DFT results

At the DFT-r2SCAN level, CuCs2H4F10 in P2_1/c, monoclinic shows a field gradient Vzz (Cs) of 4.48 ×10²¹ V/m², a field gradient's asymmetry (Cs) of 0.40, a quadrupole coupling size (Cs) of 0.372 MHz, a highest NQR line (Cs) of 0.078 MHz, a field gradient Vzz (Cu) of 11.1 ×10²¹ V/m² and a field gradient's asymmetry (Cu) of 0.88. According to r2SCAN+U, BaMn8O16 in P2/c has a field gradient Vzz (Ba) of 8.13 ×10²¹ V/m², a field gradient's asymmetry (Ba) of 0.78, a quadrupole coupling size (Ba) of 46.4 MHz and a highest NQR line (Ba) of 25.5 MHz. At the r2SCAN+U level, RaCe2VO5 in Immm shows a field gradient Vzz (Ra) of 28.5 ×10²¹ V/m², a field gradient's asymmetry (Ra) of 0.66, a field gradient Vzz (V) of -7.02 ×10²¹ V/m², a field gradient's asymmetry (V) of 0.02, a quadrupole coupling size (V) of 8.82 MHz and a highest NQR line (V) of 1.89 MHz. At the r2SCAN+rVV10 level, Sn2Bi2S5 in P-3m1, trigonal shows a field gradient Vzz (Bi) of 0.35 ×10²¹ V/m², a field gradient's asymmetry (Bi) of 0.00, a quadrupole coupling size (Bi) of 3.57 MHz, a highest NQR line (Bi) of 0.595 MHz, a field gradient Vzz (Sn) of -0.172 ×10²¹ V/m² and a field gradient's asymmetry (Sn) of 0.00. According to r2SCAN+rVV10, ZrCuCsTe2S in Cmcm, orthorhombic has a field gradient Vzz (Cs) of 8.96 ×10²¹ V/m², a field gradient's asymmetry (Cs) of 0.12, a quadrupole coupling size (Cs) of 0.743 MHz, a highest NQR line (Cs) of 0.159 MHz, a field gradient Vzz (Cu) of 3.16 ×10²¹ V/m² and a field gradient's asymmetry (Cu) of 0.81. At the r2SCAN+rVV10 level, TlCrTe2 in P-3m1 shows a field gradient Vzz (Tl) of -6.21 ×10²¹ V/m², a field gradient's asymmetry (Tl) of 0.00, a field gradient Vzz (Cr) of 1.15 ×10²¹ V/m², a field gradient's asymmetry (Cr) of 0.00, a quadrupole coupling size (Cr) of 4.16 MHz and a highest NQR line (Cr) of 2.08 MHz. At the DFT-r2SCAN level, Al2MgY3 in P-3m1, trigonal shows a field gradient Vzz (Mg) of -0.06 ×10²¹ V/m², a field gradient's asymmetry (Mg) of 0.00, a quadrupole coupling size (Mg) of 0.292 MHz and a highest NQR line (Mg) of 0.088 MHz. At the DFT-r2SCAN level, V2La2N3 in C2/m, monoclinic shows a field gradient Vzz (La) of -16.5 ×10²¹ V/m², a field gradient's asymmetry (La) of 0.54, a quadrupole coupling size (La) of 82.2 MHz, a highest NQR line (La) of 17.1 MHz, a field gradient Vzz (V) of -6.37 ×10²¹ V/m² and a field gradient's asymmetry (V) of 0.67. According to DFT-r2SCAN, Ni3Co in P6_3/mmc, hexagonal has a field gradient Vzz (Co) of 0.42 ×10²¹ V/m², a field gradient's asymmetry (Co) of 0.00, a quadrupole coupling size (Co) of 4.30 MHz, a highest NQR line (Co) of 0.922 MHz, a field gradient Vzz (Ni) of 0.50 ×10²¹ V/m² and a field gradient's asymmetry (Ni) of 0.71. At the DFT-r2SCAN level, PaLi2NaS4 in P2/m, monoclinic shows a field gradient Vzz (Na) of -0.31 ×10²¹ V/m², a field gradient's asymmetry (Na) of 0.68, a quadrupole coupling size (Na) of 0.789 MHz, a highest NQR line (Na) of 0.423 MHz, a field gradient Vzz (Pa) of -23.0 ×10²¹ V/m² and a field gradient's asymmetry (Pa) of 0.95. At the DFT-r2SCAN level, IrNi4La2Ge3 in P-4m2, tetragonal shows a field gradient Vzz (La) of -0.84 ×10²¹ V/m², a quadrupole coupling size (La) of 4.19 MHz and a highest NQR line (La) of 0.879 MHz. According to DFT-r2SCAN, CuRhY2 in Amm2, orthorhombic has a field gradient Vzz (Rh) of -4.54 ×10²¹ V/m², a field gradient's asymmetry (Rh) of 0.58, a field gradient Vzz (Cu) of -3.69 ×10²¹ V/m², a field gradient's asymmetry (Cu) of 0.79, a quadrupole coupling size (Cu) of 19.6 MHz and a highest NQR line (Cu) of 10.8 MHz. According to r2SCAN+U, PuCrCdO6 in P-31c, trigonal has a field gradient Vzz (O) of -5.40 ×10²¹ V/m², a field gradient's asymmetry (O) of 0.50, a quadrupole coupling size (O) of 3.34 MHz and a highest NQR line (O) of 0.960 MHz. At the DFT-r2SCAN level, HfMoP in P-62m shows a field gradient Vzz (Hf) of 13.2 ×10²¹ V/m², a field gradient's asymmetry (Hf) of 0.79, a quadrupole coupling size (Hf) of 1079 MHz, a highest NQR line (Hf) of 216 MHz, a field gradient Vzz (Mo) of 4.05 ×10²¹ V/m² and a field gradient's asymmetry (Mo) of 0.33. At the DFT-r2SCAN level, InPd3Mn in C2/c, monoclinic shows a field gradient Vzz (Mn) of -1.35 ×10²¹ V/m², a field gradient's asymmetry (Mn) of 0.70, a quadrupole coupling size (Mn) of 10.8 MHz, a highest NQR line (Mn) of 3.01 MHz, a field gradient Vzz (In) of -3.64 ×10²¹ V/m² and a field gradient's asymmetry (In) of 0.23. At the r2SCAN+rVV10 level, C16H17NO2S in P-1, triclinic shows a field gradient Vzz (N) of -9.92 ×10²¹ V/m², a field gradient's asymmetry (N) of 0.29, a quadrupole coupling size (N) of 4.90 MHz, a highest NQR line (N) of 4.04 MHz, a field gradient Vzz (S) of 3.04 ×10²¹ V/m² and a field gradient's asymmetry (S) of 0.39.